According to r²SCAN, rhombohedral Ni3Pd3S8 (R-3m) has a n(Ni 3d) per atom summed over filled states of 8.5, a nickel 3d band centre (filled states only, Fermi level at zero) of -3.01 eV, a n(Pd 4d) per atom summed over filled states of 8.8, a palladium 4d band centre (filled states only, Fermi level at zero) of -3.60 eV, a n(S 3p) per atom summed over filled states of 4.5 and a sulfur 3p band centre (filled states only, Fermi level at zero) of -4.43 eV.

According to r²SCAN, CaBe2Ge2-type NdNi2As2 has a n(Nd 5d) per atom summed over filled states of 2.4, a n(Ni 3d) per atom summed over filled states of 8.9, a nickel 3d band centre (filled states only, Fermi level at zero) of -2.15 eV, a n(As 4s) per atom summed over filled states of 1.6, an arsenic 4s band centre (filled states only, Fermi level at zero) of -11.90 eV and a n(As 4p) per atom summed over filled states of 3.7.

At the r²SCAN+rVV10 level, monoclinic C12H9BrClN3O3 (Cc) shows a n(C 2p) per atom summed over filled states of 2.7, an occupied C 2p band centre relative to the VBM of -4.87 eV, a n(H 1s) per atom summed over filled states of 0.7, an occupied H 1s band centre relative to the VBM of -5.30 eV, a n(O 2p) per atom summed over filled states of 4.5 and an occupied O 2p band centre relative to the VBM of -3.34 eV.

At the r²SCAN level, orthorhombic La2Ni2In (Pbam) shows a n(In 5s) per atom summed over filled states of 1.2, an indium 5s band centre (filled states only, Fermi level at zero) of -5.49 eV, a n(In 5p) per atom summed over filled states of 2.1 and an indium 5p band centre (filled states only, Fermi level at zero) of -1.75 eV.

At the r²SCAN level, orthorhombic La3Rh3Ga2 (Cmcm) shows a n(Ga 4s) per atom summed over filled states of 1.1, a gallium 4s band centre (filled states only, Fermi level at zero) of -6.67 eV, a n(Ga 4p) per atom summed over filled states of 1.9 and a gallium 4p band centre (filled states only, Fermi level at zero) of -2.80 eV.

According to r²SCAN, tetragonal Y2RhIr3P4 (P-4m2) has a n(P 3p) per atom summed over filled states of 3.5 and a phosphorus 3p band centre (filled states only, Fermi level at zero) of -5.39 eV.

At the r²SCAN+rVV10 level, RbNCl (P21/c) shows a n(Rb 4p) per atom summed over filled states of 6.0, an occupied Rb 4p band centre relative to the VBM of -8.37 eV, a n(N 2p) per atom summed over filled states of 3.0, an occupied N 2p band centre relative to the VBM of -5.69 eV, a n(Cl 3p) per atom summed over filled states of 5.8 and an occupied Cl 3p band centre relative to the VBM of -0.29 eV.

At the r²SCAN+rVV10 level, triclinic C12H16N2O12 (P-1) shows a n(N 2p) per atom summed over filled states of 3.5 and an occupied N 2p band centre relative to the VBM of -4.50 eV.

At the r²SCAN level, orthorhombic GdCoB4 (Pbam) shows a n(B 2p) per atom summed over filled states of 2.5 and a boron 2p band centre (filled states only, Fermi level at zero) of -4.43 eV.

At the r²SCAN+rVV10 level, monoclinic Li2Cu2UTe4 (C2/m) shows a n(Cu 3d) per atom summed over filled states of 9.8, a copper 3d band centre (filled states only, Fermi level at zero) of -2.92 eV, a n(U 6d) per atom summed over filled states of 2.6, a n(U 5f) per atom summed over filled states of 3.0, a uranium 5f band centre (filled states only, Fermi level at zero) of -1.07 eV and a n(Te 5s) per atom summed over filled states of 1.7.

At the r²SCAN level, tetragonal Mg3Zr (P4/nmm) shows a n(Zr 4d) per atom summed over filled states of 3.3 and a zirconium 4d band centre (filled states only, Fermi level at zero) of -1.46 eV.

According to r²SCAN, tetragonal Sr5Rh2Bi (I4/mcm) has a n(Rh 4d) per atom summed over filled states of 9.0, a rhodium 4d band centre (filled states only, Fermi level at zero) of -1.62 eV, a n(Bi 6s) per atom summed over filled states of 1.9, a bismuth 6s band centre (filled states only, Fermi level at zero) of -10.83 eV, a n(Bi 6p) per atom summed over filled states of 4.8 and a bismuth 6p band centre (filled states only, Fermi level at zero) of -2.31 eV.

At the r²SCAN level, tetragonal Cs2Mg5Sn3 (I4/mmm) shows a n(Cs 5p) per atom summed over filled states of 6.0, a cesium 5p band centre (filled states only, Fermi level at zero) of -10.27 eV, a n(Sn 5s) per atom summed over filled states of 1.7, a tin 5s band centre (filled states only, Fermi level at zero) of -7.15 eV, a n(Sn 5p) per atom summed over filled states of 4.3 and a tin 5p band centre (filled states only, Fermi level at zero) of -1.88 eV.

According to r²SCAN, tetragonal Y2MgRh4Ge3 (P-4m2) has a n(Ge 4p) per atom summed over filled states of 2.9 and a germanium 4p band centre (filled states only, Fermi level at zero) of -3.68 eV.

According to r²SCAN, hexagonal La3BeVS7 (P63) has a n(La 5d) per atom summed over filled states of 1.7, a n(La 4f) per atom summed over filled states of 0.2, an occupied La 4f band centre relative to the VBM of -1.69 eV, a n(V 3d) per atom summed over filled states of 3.7, an occupied V 3d band centre relative to the VBM of -2.05 eV and a n(S 3p) per atom summed over filled states of 4.7.

At the r²SCAN level, orthorhombic Ti3VGa2 (Cmmm) shows a n(Ti 3d) per atom summed over filled states of 2.9, a titanium 3d band centre (filled states only, Fermi level at zero) of -1.51 eV, a n(V 3d) per atom summed over filled states of 3.9, a vanadium 3d band centre (filled states only, Fermi level at zero) of -1.40 eV, a n(Ga 4s) per atom summed over filled states of 1.2 and a gallium 4s band centre (filled states only, Fermi level at zero) of -6.87 eV.